Simulation summary

At the r2SCAN level, Ag6InGe in Fmmm shows a unit cell volume (32 atoms) of 577.5 Å³.
According to r2SCAN+rVV10, Bi$_{2}$ZnAgNi in P1 has a unit cell volume (80 atoms) of 1783 Å³.
According to PBEsol, SnNi$_{7}$ in P-6m2 has a unit cell volume of 91.59 Å³ and a number of atoms in the cell of 8.
At the r2SCAN level, AgPN$_{2}$ in I-42d shows a volume of the conventional unit cell (Z = 4) of 176.5 Å³.
According to r2SCAN, PbTi$_{9}$Si$_{2}$C$_{6}$ in P6$_{3}$/mmc has a unit cell volume (36 atoms) of 452.5 Å³.
At the PET-OMat-S (machine-learned potential) level, Nb$_{2}$HfCN$_{2}$ in C2 shows a unit cell volume of 137.8 Å³ and a number of atoms in the cell of 12.
At the optB88-vdW level, In$_{2}$Au$_{3}$Ag$_{3}$ in Pmm2 shows a volume of the unit cell of 153.8 Å³ and a number of atoms in the cell of 8.
According to r2SCAN, BiSn$_{2}$Ir$_{3}$VTaZr in Cm has a cell volume of 364.1 Å³, a number of formula units Z of 2 and a volume per atom of 20.23 Å³.
At the r2SCAN+U level, Ni$_{2}$BiBP$_{2}$O$_{10}$ in P2$_{1}$/m shows a conventional cell volume (Z = 2) of 344.6 Å³.
According to Tersoff (force field), Si$_{3}$Ge in Cc has a volume of the conventional unit cell of 303.3 Å³ and a number of atoms in the cell of 16.
According to r2SCAN+U, TaCuO$_{3}$ in R-3c has a unit cell volume (hexagonal axes, Z = 6) of 331.8 Å³ and a volume per atom of 11.06 Å³.
According to HSE06, columbite-(Fe) (Nb$_{2}$FeO$_{6}$) has a unit cell volume of 413.3 Å³, a number of atoms in the cell of 36 and a volume per atom of 11.48 Å³.
According to r2SCAN, KAsCO in R3m has a unit-cell volume (hexagonal axes) of 329.6 Å³ and a number of formula units Z of 3.
According to r2SCAN, MnNi4Ga3 in R-3m has a unit cell volume (hexagonal axes, 24 atoms) of 287.5 Å³.
At the PBEsol level, ZrLuF$_{6}$ in Fm-3m shows a conventional cell volume (Z = 4) of 603.8 Å³.
At the r2SCAN level, Y4MnFe3O12 in P2_1/c shows a unit cell volume of 448.0 Å³ and a number of formula units Z of 2.
At the HSE06 level, Al$_{2}$CuV in P4/mmm shows a unit-cell volume of 53.91 Å³, a number of atoms in the cell of 4 and a volume per atom of 13.48 Å³.
According to PBEsol, Ti$_{2}$ZrPb$_{3}$O$_{9}$ in P4mm has a cell volume of 196.8 Å³ and a number of atoms in the cell of 15.
At the PBE+D3(BJ) level, SnMgO$_{3}$ in P4mm shows a cell volume V (Z = 1) of 69.49 Å³.
At the r2SCAN level, RuNi$_{2}$La$_{3}$ in P4/mmm shows a unit cell volume of 132.8 Å³ and a number of atoms in the cell of 6.
According to PBEsol, Cd$_{3}$MgSe$_{4}$ in P-43m has a unit cell volume of 220.9 Å³ and a number of atoms in the cell of 8.
According to r2SCAN, Eu2FeH6 in Fm-3m has a unit cell volume of 383.5 Å³ and a number of formula units Z of 4.
At the r2SCAN level, AlB2-type UB$_{2}$ shows a volume of the unit cell of 33.42 Å³, a number of formula units Z of 1 and a volume per atom of 11.14 Å³.
At the PW91 level, SnSi$_{3}$ in P-4m2 shows a unit cell volume (4 atoms) of 95.41 Å³.
According to HSE06, GaAlInScN$_{4}$ in Cm has a conventional cell volume (16 atoms) of 167.6 Å³.
According to PBE+D3(BJ), GaBNP in P3m1 has a unit cell volume (8 atoms) of 111.2 Å³.
At the HSE12s+SOC level, InYLiCa in F-43m shows a unit cell volume (Z = 4) of 436.9 Å³.
According to r2SCAN+SOC, Nb$_{5}$VN$_{3}$ in Cm has a cell volume V (18 atoms) of 233.6 Å³.
According to HSE06, Cs$_{2}$SiS$_{3}$ in C2/m has a cell volume V of 827.0 Å³, a number of formula units Z of 4 and a volume per atom of 34.46 Å³.
According to r2SCAN+U, Lu4HfTi3O14 in Cm has a cell volume V of 521.8 Å³, a number of atoms in the cell of 44 and a volume per atom of 11.86 Å³.
At the rev-vdW-DF2 level, CdAt$_{2}$ in I-42d shows a unit cell volume of 543.9 Å³ and a number of atoms in the cell of 12.
At the r2SCAN level, Pd$_{2}$Ti$_{4}$La in P-3m1 shows a conventional cell volume (Z = 2) of 275.4 Å³.